Computed values

At the PET-OMAD-S (machine-learned potential) level, Ga<sub>5</sub>In<sub>3</sub>As<sub>8</sub> [Amm2, orthorhombic] shows a unit-cell volume of 790.9 Å³ and a number of formula units Z of 2.

According to PBEsol, Cr<sub>4</sub>MoSc [F-43m, cubic] has a unit-cell volume (24 atoms) of 320.7 Å³.

According to BEEF-vdW, BaSI [C2/m, monoclinic] has a unit-cell volume of 464.2 Å³ and a number of atoms in the cell of 12.

At the r2SCAN level, Pt<sub>5</sub>Y [P6/mmm, hexagonal] shows a unit-cell volume (6 atoms) of 108.2 Å³.

According to SevenNet-0+D3(BJ) (machine-learned potential), ThSF<sub>2</sub> [Pmmn, orthorhombic] has a unit-cell volume (8 atoms) of 129.9 Å³.

At the PET-MAD-S 1.6+D3(BJ) (machine-learned potential) level, SrCs<sub>2</sub>H<sub>4</sub> [I4/mmm, tetragonal] shows a unit-cell volume of 359.6 Å³, a number of formula units Z of 2 and a volume per atom of 25.69 Å³.

At the PBEsol0 level, cubic titanium disulfide shows a unit-cell volume of 905.4 Å³, a number of formula units Z of 16 and a volume per atom of 18.86 Å³.

At the PBE level, costibite cobalt antimony sulfide [Pmn2<sub>1</sub>, orthorhombic] shows a unit-cell volume (Z = 2) of 103.4 Å³.

At the HSE06 level, InPt<sub>4</sub>Ba [F-43m, cubic] shows a unit-cell volume of 469.8 Å³ and a number of atoms in the cell of 24.

At the r2SCAN level, Al<sub>4</sub>Pt<sub>5</sub>Rh [P4/mmm, tetragonal] shows a unit-cell volume (Z = 1) of 143.8 Å³.

At the r2SCAN level, Ta2WV [P4/mmm] shows a unit-cell volume (4 atoms) of 65.21 Å³.

At the LDA level, indium(I) iodide [Cmcm, orthorhombic] shows a unit-cell volume (8 atoms) of 263.6 Å³ and a volume per atom of 32.95 Å³.

At the PBEsol level, AlW [Imma, orthorhombic] shows a unit-cell volume (8 atoms) of 121.3 Å³.

At the vdW-DF2 level, Mg2AgCl5 [Cmcm] shows a unit-cell volume (Z = 4) of 774.2 Å³.

At the r²SCAN+rVV10 level, SiNH<sub>2</sub>F<sub>3</sub> [C222<sub>1</sub>, orthorhombic] shows a unit-cell volume (28 atoms) of 223.7 Å³.

According to r2SCAN, VNbScB<sub>6</sub> [P-6m2, hexagonal] has a unit-cell volume (Z = 1) of 80.64 Å³.

At the r2SCAN level, HfRh [Pm-3m] shows a unit-cell volume (2 atoms) of 34.28 Å³.

At the r2SCAN level, Al<sub>2</sub>Ga<sub>6</sub>P<sub>7</sub>As [P3m1, trigonal] shows a unit-cell volume of 329.7 Å³ and a number of formula units Z of 1.

At the PET-OMat-S (machine-learned potential) level, SrZrO3 [Pnma] shows a unit-cell volume of 283.1 Å³, a number of atoms in the cell of 20 and a volume per atom of 14.15 Å³.

At the r²SCAN0 level, alpha-BiB3O6 [C2] shows a unit-cell volume (20 atoms) of 223.8 Å³.

At the PET-MAD-S 1.6 (machine-learned potential) level, In<sub>4</sub>NSb<sub>3</sub> [Pmm2, orthorhombic] shows a unit-cell volume of 230.9 Å³, a number of formula units Z of 1 and a volume per atom of 28.86 Å³.

At the PW91 level, 3C-silicon carbide shows a unit-cell volume (8 atoms) of 84.32 Å³ and a volume per atom of 10.54 Å³.

According to LDA, GaIn<sub>3</sub>P<sub>3</sub>Sb [Pmm2, orthorhombic] has a unit-cell volume of 203.2 Å³ and a number of formula units Z of 1.

According to LDA, CoIrVGe [P4mm, tetragonal] has a unit-cell volume of 50.42 Å³, a number of atoms in the cell of 4 and a volume per atom of 12.61 Å³.